{"compound": "Ga₃BAs₄", "space_group": "P-43m", "method": "PET-OMAD-S (machine-learned potential)", "bulk modulus [GPa]": 75}
{"compound": "B32 NaIn", "method": "DFT-PBEsol", "bulk modulus [GPa]": 26}